Calculated properties

| crystal | symmetry | case | functional | result |
|---|---|---|---|---|
| HgCd<sub>2</sub>ZnSe<sub>4</sub> | Pmn2<sub>1</sub> | - | r²SCAN+rVV10 | κ<sub>L</sub> along the highest-κ direction at room temperature (r2SCAN, BTE) 1.36 W m⁻¹ K⁻¹ |
| BaTi<sub>2</sub>O<sub>5</sub> | C2 | - | r²SCAN | κ<sub>L</sub> along the highest-κ direction at room temperature (r2SCAN, BTE) 2.93 W m⁻¹ K⁻¹ |
| Si<sub>4</sub>BC<sub>4</sub>P | R3m | temperature: 300, grain: 20 | r²SCAN+rVV10 | κ<sub>L</sub> along the highest-κ direction at room temperature (r2SCAN, BTE) 399.34 W m⁻¹ K⁻¹; isotope-pure κ<sub>ph</sub> at room temperature, averaged over directions (BTE, r2SCAN) 414.94 W m⁻¹ K⁻¹; 4-phonon to total scattering rate ratio for heat-carrying modes (phonon BTE, r2SCAN, 300 K) 1.3 %; mean free path above which phonons carry half of the heat at room temperature (Boltzmann transport, r²SCAN) 486.8 nm; r2SCAN-BTE κ<sub>l</sub> ∥ a at room temperature 399.34 W m⁻¹ K⁻¹; b-axis lattice thermal conductivity at room temperature from the Boltzmann transport equation with r2SCAN 399.34 W m⁻¹ K⁻¹ |
| YMoN2 | P-1 | temperature: 300 | r²SCAN | κ<sub>L</sub> along the highest-κ direction at room temperature (r2SCAN, BTE) 18.45 W m⁻¹ K⁻¹; isotope-pure κ<sub>ph</sub> at room temperature, averaged over directions (BTE, r2SCAN) 16.84 W m⁻¹ K⁻¹; 4-phonon to total scattering rate ratio for heat-carrying modes (phonon BTE, r2SCAN, 300 K) 2.9 %; mean free path above which phonons carry half of the heat at room temperature (Boltzmann transport, r²SCAN) 68.1 nm; r2SCAN-BTE κ<sub>l</sub> ∥ a at room temperature 18.35 W m⁻¹ K⁻¹; b-axis lattice thermal conductivity at room temperature from the Boltzmann transport equation with r2SCAN 15.70 W m⁻¹ K⁻¹ |
| RbB<sub>2</sub>PO<sub>6</sub> | Pna2<sub>1</sub> | temperature: 300 | r²SCAN | κ<sub>L</sub> along the highest-κ direction at room temperature (r2SCAN, BTE) 3.07 W m⁻¹ K⁻¹; isotope-pure κ<sub>ph</sub> at room temperature, averaged over directions (BTE, r2SCAN) 1.64 W m⁻¹ K⁻¹; 4-phonon to total scattering rate ratio for heat-carrying modes (phonon BTE, r2SCAN, 300 K) 17.2 %; mean free path above which phonons carry half of the heat at room temperature (Boltzmann transport, r²SCAN) 2.6 nm; r2SCAN-BTE κ<sub>l</sub> ∥ a at room temperature 1.34 W m⁻¹ K⁻¹; b-axis lattice thermal conductivity at room temperature from the Boltzmann transport equation with r2SCAN 0.30 W m⁻¹ K⁻¹ |
| Ca<sub>6</sub>N<sub>3</sub>IBr<sub>2</sub> | P-3m1 | - | r²SCAN | κ<sub>L</sub> along the highest-κ direction at room temperature (r2SCAN, BTE) 5.31 W m⁻¹ K⁻¹ |
| CdAlSbTe | R3m | - | r²SCAN+rVV10 | κ<sub>L</sub> along the highest-κ direction at room temperature (r2SCAN, BTE) 9.03 W m⁻¹ K⁻¹ |